First-principles data

monoclinic In2CrF4 (No. 10)
functional: r2SCAN+U+rVV10
logarithmic volume derivative of the magnetic moment: -0.03